[DFT-r2SCAN] (100) Np2Se5 surface (P42/nmc), outermost layer Se, subsurface Np2Se3: isotropic surface stress f (tensile positive) = 1.7 N/m
[r2SCAN+rVV10] YMgInTe3 (Cmcm), (010) surface, ending in In over 2 Te: isotropic surface stress f (tensile positive) = 0.2 N/m
[DFT-r2SCAN] (101) CuAl2-type FeSn2 surface, outermost layer Sn, subsurface Fe: isotropic surface stress f (tensile positive) = 1.4 N/m
[DFT-r2SCAN] (11-21) LaIr3Ge2 surface (P6/mmm), outermost layer half a plane of Ir, subsurface LaIr2Ge2: isotropic surface stress f (tensile positive) = 2.6 N/m